* Ru5Si4W in P4/mmm: MACE-MPA-0 (machine-learned potential) bulk modulus 314 GPa